Computed values

Within r2SCAN, the Ca_Hf–F_O center in monoclinic HfO2 (remark: at or just beyond a band edge in HSE06) is found to have a (2-/1-) CTL above the VBM of 4.94 eV.